DFT results

According to r2SCAN+rVV10, GaUBr6 (space group C2/m) has an energy above hull of 139 meV/atom, a cohesive energy of 3.44 eV/atom, a density of 4.80 g/cm³ and a formation energy with spin-orbit coupling of -1.216 eV/atom.
At the r²SCAN level, the (10-10) facet of PtBe4Al (space group No. 187) shows a surface energy of 1.62 J/m2.
At the r²SCAN level, the (010) facet of La3Ge2Si (space group No. 63) shows an adsorption energy of whole N2 in r2SCAN of -1.09 eV.
According to r²SCAN, NiAgIn2 (space group No. 44) has an elastic constant (C44) of 31.3 GPa, an elastic constant (C55) of 30.4 GPa and an elastic constant (C66) of 52.4 GPa.